r2SCAN gives orthorhombic CuSi2P3 (Imm2) a unit-cell volume (Z = 2) of 213.8 Å³. r2SCAN+rVV10 predicts that C30H18F12N6P2RhS6 (C2/m) has a unit cell volume of 1710 Å³ and a number of atoms in the cell of 150. r2SCAN predicts that Pr15LuI16O80 (C2) has a volume of the conventional unit cell (Z = 2) of 3315 Å³. r2SCAN gives CaPt2Ge2 (I4/mmm) a unit cell volume (Z = 2) of 189.6 Å³. RPBE predicts that orthorhombic W2MoO9 (Cmmm) has a unit cell volume (24 atoms) of 371.4 Å³. r2SCAN+D3(BJ)-ATM gives double perovskite MgLa2PtO6 a cell volume V (20 atoms) of 247.8 Å³. PBEsol predicts that tetragonal ordered Ti0.5Zr0.5N (P4/mmm) has a cell volume of 42.76 Å³ and a number of atoms in the cell of 4. r2SCAN gives chalcopyrite silver indium ditelluride a volume of the conventional unit cell (16 atoms) of 545.5 Å³ and a volume per atom of 34.10 Å³. LDA predicts that MAX-phase chromium aluminium carbide has a volume of the conventional unit cell of 84.08 Å³ and a number of atoms in the cell of 8. r2SCAN predicts that Be2Zn3Se3Te2 (R3m) has a unit cell volume (hexagonal axes) of 682.0 Å³, a number of atoms in the cell of 30 and a volume per atom of 22.73 Å³. r2SCAN gives rhombohedral Fr2ZrTe3O12 (R-3m) a unit cell volume (hexagonal axes) of 840.8 Å³ and a number of formula units Z of 3. HSE06+D3 gives orthorhombic Cs2LiGaAs2 (Cmce) a unit cell volume (48 atoms) of 1276 Å³ and a volume per atom of 26.58 Å³. r2SCAN predicts that rock salt strontium monoselenide has a volume of the unit cell of 247.6 Å³, a number of atoms in the cell of 8 and a volume per atom of 30.95 Å³. LDA predicts that cubic Laves phase YRh2 has a volume of the unit cell (Z = 8) of 402.2 Å³ and a volume per atom of 16.76 Å³. HSE06 gives cubic HfRhPdSn (F-43m) a cell volume (Z = 4) of 275.0 Å³. PET-OMat-S (machine-learned potential) predicts that simple cubic elemental tin has a conventional cell volume (1 atom) of 29.44 Å³. r2SCAN+rVV10 predicts that monoclinic titanium tritelluride (TiTe3) (P2_1/m) has a unit cell volume of 218.0 Å³, a number of atoms in the cell of 8 and a volume per atom of 27.25 Å³. PET-MAD-S 1.6 (machine-learned potential) gives Ba2SrCaSe3S (Pm) a conventional cell volume of 251.8 Å³ and a number of formula units Z of 1. r2SCAN gives monoclinic Pd3Ag7 (C2/m) a cell volume (Z = 2) of 329.4 Å³. r2SCAN+SOC predicts that Nb5Rh (P2/m) has a conventional cell volume (6 atoms) of 103.1 Å³. PET-OMAD-S (machine-learned potential) gives beta-cristobalite aluminium orthophosphate a cell volume V (Z = 4) of 426.9 Å³. r2SCAN predicts that hexagonal NbFe3 (P6_3/mmc) has a cell volume V (24 atoms) of 319.7 Å³. PET-OMat-S (machine-learned potential) gives Nb5C2N3 (C2/m) a unit cell volume (20 atoms) of 225.5 Å³ and a volume per atom of 11.28 Å³. r2SCAN predicts that rhombohedral BaTl2MoWO8 (R3m) has a conventional cell volume (hexagonal axes, Z = 3) of 706.1 Å³. r2SCAN+SOC predicts that rhombohedral InGa4PBi4 (R3m) has a unit cell volume (hexagonal axes, Z = 3) of 931.5 Å³. PET-OMAD-S (machine-learned potential) gives BaYNaTe3 (Cmcm) a cell volume V of 784.5 Å³ and a number of atoms in the cell of 24. r2SCAN+SOC predicts that HfNb2TiC4 (P2/m) has a unit cell volume of 90.22 Å³, a number of formula units Z of 1 and a volume per atom of 11.28 Å³. PBE+D3(BJ) gives trigonal Cu6TeS2Se3 (P3m1) a volume of the conventional unit cell of 230.8 Å³ and a number of formula units Z of 1. r2SCAN+D3(BJ)-ATM predicts that Mo3ReS5Se3 (P3m1) has a unit cell volume (12 atoms) of 229.7 Å³ and a volume per atom of 19.14 Å³. r2SCAN gives rhombohedral InGaAl3Sb5 (R3m) a volume of the unit cell (hexagonal axes, 30 atoms) of 913.3 Å³. LDA gives PbSnS2 (Pmm2) a unit cell volume (4 atoms) of 96.16 Å³. PBE predicts that dhcp cobalt metal has a unit-cell volume (4 atoms) of 43.33 Å³.